Simulation summary

AuAg4 in No. 139; EAM (force field); volume of the conventional unit cell (Z = 2): 169.5 Å³; volume per atom: 16.95 Å³
orthorhombic CaZrO3 in No. 62; SevenNet-l3i5+D3(BJ) (machine-learned potential); volume of the conventional unit cell: 261.1 Å³; number of atoms in the cell: 20
Mg3Zn2SeTe4 in No. 160; HSE06; volume of the conventional unit cell (hexagonal axes): 914.9 Å³; number of atoms in the cell: 30
Cd2SeTe in No. 156; LDA; volume of the conventional unit cell: 120.7 Å³; number of formula units Z: 1
Zn4SSe2Te in Cmmm; HSE06; volume of the conventional unit cell: 310.9 Å³; number of formula units Z: 2
Li2CoZrO4 in No. 119; r2SCAN; volume of the conventional unit cell: 153.4 Å³; number of formula units Z: 2
PuCo2 in No. 227; optPBE-vdW (remark: doubtful); volume of the conventional unit cell: 319.1 Å³; number of atoms in the cell: 24; volume per atom: 13.29 Å³
W2RuPd2Si4 in P3m1; OFR2; volume of the conventional unit cell: 146.5 Å³; number of formula units Z: 1
antifluorite Na2S in Fm-3m; PET-OMAD-S (machine-learned potential); volume of the conventional unit cell (Z = 4): 275.6 Å³; volume per atom: 22.96 Å³
Ag2ZnGeS2Se2 in No. 42; PBEsol; volume of the conventional unit cell: 719.4 Å³; number of atoms in the cell: 32
TiRuSi2Se6 in No. 146; r2SCAN+rVV10; volume of the conventional unit cell (hexagonal axes): 653.1 Å³; number of formula units Z: 3; volume per atom: 21.77 Å³
BaEuO2 in No. 166; r2SCAN; volume of the conventional unit cell (hexagonal axes): 219.7 Å³; number of atoms in the cell: 12
Pb2ZnO2I2 in No. 12; rVV10; volume of the conventional unit cell: 349.6 Å³; number of formula units Z: 2
murdochite-type PbCu6O8; r2SCAN+U; volume of the conventional unit cell: 794.4 Å³; number of atoms in the cell: 60
MnAl6 in No. 63; r2SCAN; volume of the conventional unit cell (28 atoms): 425.0 Å³
ThSb in No. 225; r2SCAN+rVV10; volume of the conventional unit cell: 256.2 Å³; number of atoms in the cell: 8; volume per atom: 32.02 Å³